HSE06 predicts that MgTi₅ (No. 187) (remark: doubtful: it includes the strain energy of another functional's geometry) has an energy of formation of 0.06 eV/atom.